TiSi3C4 in Cm by PBEsol => cell volume V (16 atoms) 162.2 Å³
HfZrS3Se in P3m1 by rVV10 => cell volume V 141.8 Å³, number of atoms in the cell 6